CoAg4Al3 (R3m), neutral Ag vacancy (site 4 of 4), 32-atom cell; DFT-PBEsol; average displacement of first-nearest-neighbor atoms away from the defect site: -0.008 Å; maximum atomic displacement in the host lattice: 0.084 Å
M-type hexaferrite Fe12O19Sr, neutral O vacancy defect (VO) (site 5 of 5), 64-atom cell; DFT-r2SCAN; average displacement of first-nearest-neighbor atoms away from the defect site: 0.079 Å; maximum atomic displacement in the host lattice: 0.231 Å
SrAg7Zn5 (C2), neutral Ag vacancy (next to 7 Ag, 1 Sr and 6 Zn), 26-atom cell; DFT-r2SCAN; average displacement of first-nearest-neighbor atoms away from the defect site: -0.022 Å; maximum atomic displacement in the host lattice: 0.141 Å
AgIn2Mg9 (P4/mmm), neutral Ag-on-In antisite (AgIn), 48-atom cell; DFT-r2SCAN; average displacement of first-nearest-neighbor atoms away from the defect site: -0.054 Å; maximum atomic displacement in the host lattice: 0.064 Å
GaSi2Ta5 (I4/mcm), neutral Si-on-Ga antisite (SiGa), 32-atom cell; DFT-r2SCAN; average displacement of first-nearest-neighbor atoms away from the defect site: -0.024 Å; maximum atomic displacement in the host lattice: 0.032 Å
In3Ga5Se6S2 (P3m1), neutral Ga vacancy (site 5 of 5), 48-atom cell; r2SCAN+D3(BJ); average displacement of first-nearest-neighbor atoms away from the defect site: -0.581 Å; maximum atomic displacement in the host lattice: 1.180 Å
MoTaW2 (P4mm), neutral Mo-on-W antisite (MoW) (14-fold site), 32-atom cell; DFT-r2SCAN; average displacement of first-nearest-neighbor atoms away from the defect site: -0.001 Å; maximum atomic displacement in the host lattice: 0.005 Å
HgSnSr (Cmc21), neutral Hg vacancy defect (VHg), 24-atom cell; DFT-PBEsol; average displacement of first-nearest-neighbor atoms away from the defect site: -0.067 Å; maximum atomic displacement in the host lattice: 0.235 Å
La2Pd6Zn (P-3m1), neutral La vacancy defect (VLa), 27-atom cell; DFT-r2SCAN; average displacement of first-nearest-neighbor atoms away from the defect site: -0.017 Å; maximum atomic displacement in the host lattice: 0.143 Å
ordered CdS0.5Te0.5 (P3m1), neutral Te-on-Cd antisite (TeCd) (site 4 of 6), 36-atom cell; DFT-HSE06; average displacement of first-nearest-neighbor atoms away from the defect site: 0.143 Å; maximum atomic displacement in the host lattice: 0.553 Å
Al2FeLaO6 (R3), neutral Al vacancy defect (VAl) (site 1 of 2), 40-atom cell; DFT-r2SCAN (remark: not the ground state); average displacement of first-nearest-neighbor atoms away from the defect site: 0.167 Å; maximum atomic displacement in the host lattice: 0.307 Å
ordered GaP0.25As0.75 (P3m1), neutral P-on-Ga antisite (PGa) (site 6 of 8), 48-atom cell; DFT-r2SCAN; average displacement of first-nearest-neighbor atoms away from the defect site: 0.068 Å; maximum atomic displacement in the host lattice: 0.146 Å
ordered Ga0.25Al0.75P0.75As0.25 (Amm2), neutral P-on-Ga antisite (PGa), 32-atom cell; DFT-r2SCAN; average displacement of first-nearest-neighbor atoms away from the defect site: 0.054 Å; maximum atomic displacement in the host lattice: 0.088 Å
PtPd3In4 (R-3m), neutral Pt vacancy, 32-atom cell; DFT-r2SCAN; average displacement of first-nearest-neighbor atoms away from the defect site: -0.039 Å; maximum atomic displacement in the host lattice: 0.044 Å
BiLa2O5 (P1), neutral O vacancy defect (VO) (site 4 of 5), 32-atom cell; DFT-HSE06; average displacement of first-nearest-neighbor atoms away from the defect site: 0.168 Å; maximum atomic displacement in the host lattice: 0.823 Å
Al5As5GaP (R3), neutral As vacancy defect (VAs) (site 3 of 3), 24-atom cell; DFT-r2SCAN; average displacement of first-nearest-neighbor atoms away from the defect site: -0.180 Å; maximum atomic displacement in the host lattice: 0.282 Å
Ag2AsMgS4 (I-4), neutral Mg vacancy defect (VMg), 32-atom cell; DFT-r2SCAN; average displacement of first-nearest-neighbor atoms away from the defect site: -0.134 Å; maximum atomic displacement in the host lattice: 0.280 Å
Sc2MoCr (P4mm), neutral Mo vacancy, 32-atom cell; DFT-r2SCAN; average displacement of first-nearest-neighbor atoms away from the defect site: -0.013 Å; maximum atomic displacement in the host lattice: 0.168 Å
Cd2Mg3O7Zn2 (Cm), neutral Mg vacancy defect (VMg) (site 1 of 3), 42-atom cell; DFT-r2SCAN; average displacement of first-nearest-neighbor atoms away from the defect site: 0.284 Å; maximum atomic displacement in the host lattice: 0.346 Å
AlAu2Sr2 (C2/m), neutral Al vacancy defect (VAl), 30-atom cell; DFT-r2SCAN; average displacement of first-nearest-neighbor atoms away from the defect site: 0.209 Å; maximum atomic displacement in the host lattice: 0.344 Å
HfZr12Al3 (P4/mmm), neutral Zr vacancy (site 2 of 5), 32-atom cell; DFT-r2SCAN; average displacement of first-nearest-neighbor atoms away from the defect site: -0.082 Å; maximum atomic displacement in the host lattice: 0.159 Å
GeI3In (Cmcm), neutral I vacancy defect (VI) (site 2 of 2), 30-atom cell; DFT-r2SCAN; average displacement of first-nearest-neighbor atoms away from the defect site: 0.154 Å; maximum atomic displacement in the host lattice: 0.287 Å
CaB2S4 (Cc), neutral S vacancy (site 2 of 4), 42-atom cell; DFT-HSE06; average displacement of first-nearest-neighbor atoms away from the defect site: -0.423 Å; maximum atomic displacement in the host lattice: 1.058 Å
FeIr4Ru (Pmmm), neutral Fe vacancy defect (VFe), 36-atom cell; DFT-r2SCAN; average displacement of first-nearest-neighbor atoms away from the defect site: -0.027 Å; maximum atomic displacement in the host lattice: 0.085 Å